Computed values

LaCrC (P4/nmm) | r²SCAN+rVV10 | mean Bader basin volume (La): 29.1 Å³ | mean Bader basin volume (Cr): 9.5 Å³ | mean Bader basin volume (C): 14.2 Å³
TiMo11 (Cmmm), (010) surface, 6.6 Å film | r2SCAN meta-GGA | surface energy: 3.1 J/m2
ReAgBa$_{2}$O$_{6}$ (Fm$\bar{3}$m) | r2SCAN meta-GGA | density: 7.34 g/cm³ | energy above competing phases: 20 meV/atom | cohesive energy: 5.34 eV/atom
BiSc$_{4}$Te$_{2}$Se (P2/m), neutral boron interstitial, 32-atom cell, from the pure elements | DFT (PBEsol) | formation energy: 2.1 eV
IrPt$_{2}$O$_{6}$ (C2/m) | r²SCAN+rVV10 | shear modulus: 55.2 GPa | Young's modulus: 139 GPa | Poisson ratio: 0.26 | density: 10.7 g/cm³ | hydrostatic bulk modulus: 55.3 GPa | universal anisotropy index: 7.8
(10$\bar{1}$0) Sn$_{2}$Zn$_{2}$SrBa surface (P$\bar{3}$m1), outermost layer Zn (out of ZnSn), subsurface Sn (out of ZnSn) and BaSr | r2SCAN meta-GGA | outer atoms move out from slab middle (Zn): -0.37 Å
beta-Cu$_{3}$Sb | r2SCAN meta-GGA | root-mean-square Fermi velocity: 7.14 10⁵ m/s | plasma frequency along a: 4.79 eV | plasma frequency along b: 4.79 eV | plasma frequency along c: 4.79 eV
ScRh/InAs(001) Schottky junction | r²SCAN with HSE06 band edges (remark: this method failed its lab check) | electron barrier: -0.58 eV | hole barrier: 0.83 eV